Within r²SCAN, CdSO4 [Cmcm, #63] (at T = 300 K) is found to have an isochoric heat capacity Cv of 2.11 MJ/(m³ K). Within r²SCAN, KZn2(BO3)Br2 [R32, #155] (at T = 300 K) is found to have an isochoric heat capacity Cv of 1.44 MJ/(m³ K). Sr2RuH6 [Fm-3m, #225] (at T = 300 K) was studied in r²SCAN, where its isochoric heat capacity Cv equals 1.69 MJ/(m³ K) and its Cv-weighted anharmonic phonon linewidth as % of frequency equals 1.5. PaOCl2 [Pbam, #55] (at T = 300 K) was studied in r²SCAN, where its isochoric heat capacity Cv equals 1.60 MJ/(m³ K). Within r2SCAN+U, szomolnokite (FeSO4·H2O) [C2/c, #15] (at T = 300 K) is found to have an isochoric heat capacity Cv of 2.35 MJ/(m³ K). Within r2SCAN+U, kieserite-type MnSeO4·H2O (at T = 300 K) is found to have an isochoric heat capacity Cv of 2.27 MJ/(m³ K). Within r2SCAN+rVV10, Ni(SCN)2 [C2/m, #12] (at T = 300 K) is found to have an isochoric heat capacity Cv of 1.95 MJ/(m³ K). Within r²SCAN, In2(HPO3)3 [P63/m, #176] (at T = 300 K) is found to have an isochoric heat capacity Cv of 1.80 MJ/(m³ K).